BiCuP₂Se₆ in R3̄, no. 148 was studied in r²SCAN shifted to the HSE06 gap + SOC, where its calculated E_onset − Eg equals 0.43 eV, its threshold energy for direct absorption of 10 per micrometer equals 2.27 eV, its direct absorption coefficient at 589 nm equals 4.7 per μm and its ideal solar cell efficiency for a 0.5 μm thick absorber with direct absorption only equals 18.7 %. Within r²SCAN shifted to the HSE06 gap, CaAg(SeO₃)₂ in C2/c, no. 15 is found to have a calculated E_onset − Eg of 0.13 eV and a threshold energy for direct absorption of 10 per micrometer of 2.06 eV.